Simulation summary

- Rb$_2$SiSb$_2$ (Ibam): SevenNet-0+D3(BJ) (machine-learned potential) cell volume (20 atoms) 760.2 Å³
- Ca$_2$CdO$_3$ (Immm): SCAN+rVV10 volume of the unit cell 161.2 Å³, number of formula units Z 2
- MgYCu2 (P4/mmm): DFT (LDA) unit cell volume (4 atoms) 67.98 Å³, volume per atom 17.00 Å³
- La$_3$Cd$_2$Sn$_2$ (Immm): MACE-MPA-0 (machine-learned potential) unit cell volume (Z = 2) 435.6 Å³, volume per atom 31.11 Å³
- zinc-blende cadmium(II) selenide (F$\bar{4}$3m): LAK unit cell volume 241.8 Å³, number of atoms in the cell 8
- SnSi3C4 (P3m1): GFN1-xTB (tight binding) unit cell volume 94.01 Å³, number of formula units Z 1
- W$_2$O$_3$Br$_4$ (C2/m): r²SCAN+rVV10 cell volume 394.7 Å³, number of formula units Z 2
- Bi$_2$I$_4$O$_{13}$ (P2$_1$2$_1$2$_1$): DFT-PBEsol cell volume (76 atoms) 1173 Å³
- Hf$_5$C$_4$O (Immm): DFT-PBEsol cell volume V 242.8 Å³, number of formula units Z 2
- SrYb2O4 (Pnma): DFT-r2SCAN volume of the conventional unit cell (28 atoms) 392.8 Å³
- CdGeSe2 (P4/mmm): DFT-HSE06 cell volume V 90.17 Å³, number of formula units Z 1
- TaNbWS$_6$ (Cm): PBE+D3(BJ) unit cell volume 326.4 Å³, number of atoms in the cell 18
- SnSi$_4$O$_9$ (C2): r²SCAN+rVV10 volume of the conventional unit cell 309.3 Å³, number of formula units Z 2
- Ca$_3$W$_2$N$_6$ (I4/mmm): DFT-r2SCAN conventional cell volume (22 atoms) 296.9 Å³, volume per atom 13.50 Å³
- NaCd$_2$GaSe$_3$S (Cm): r²SCAN+rVV10 unit cell volume (16 atoms) 421.8 Å³
- Li$_2$CdGeSe$_4$ (P$\bar{4}$2m): HSEsol unit cell volume (8 atoms) 192.6 Å³, volume per atom 24.08 Å³
- HgBe$_3$STe$_3$ (Amm2): MACE-MPA-0 (machine-learned potential) unit cell volume 379.4 Å³, number of atoms in the cell 16
- InGa$_2$Te$_2$ (Cm): DFT-PBEsol unit cell volume 257.6 Å³, number of atoms in the cell 10
- TlSnAs2 (P3m1): DFT-r2SCAN unit cell volume 113.2 Å³, number of atoms in the cell 4, volume per atom 28.29 Å³
- B$_2$Al$_4$N$_5$As (P3m1): DFT-r2SCAN unit cell volume (12 atoms) 129.0 Å³
- rock-salt hafnium monocarbide: PET-OMAD-S (machine-learned potential) unit-cell volume 97.99 Å³, number of formula units Z 4
- LiTaWO$_6$ (R3): r²SCAN+rVV10 cell volume (hexagonal axes, Z = 3) 307.3 Å³
- PdNiSi2 (Pmn21): PET-OMAD-S (machine-learned potential) unit cell volume (8 atoms) 106.2 Å³, volume per atom 13.27 Å³
- La$_6$N$_4$TeS (C2/m): DFT (LDA) unit cell volume (24 atoms) 504.2 Å³
- zinc-blende CdS (F-43m): DFT-PBEsol unit cell volume 198.5 Å³, number of formula units Z 4
- Hf$_4$ZrC$_2$N$_3$ (Imm2): MACE-MPA-0 (machine-learned potential) cell volume 241.4 Å³, number of formula units Z 2
- HgCd3Se2Te2 (P3m1): DFT-r2SCAN unit cell volume 256.8 Å³, number of atoms in the cell 8
- TaPtS4 (P2/m): PBE+D3(BJ) unit cell volume 114.5 Å³, number of formula units Z 1
- Ta11O2 (P1): DFT-r2SCAN unit cell volume 418.6 Å³, number of atoms in the cell 26
- Zr$_6$Ga$_2$Al (P$\bar{6}$2m): PET-OMAD-S (machine-learned potential) unit-cell volume 182.8 Å³, number of atoms in the cell 9
- AlTaWO7 (P21/c): r²SCAN+rVV10 unit cell volume 849.6 Å³, number of atoms in the cell 80
- Mo5O12 (P213): DFT-HSE06 unit-cell volume 1275 Å³, number of formula units Z 4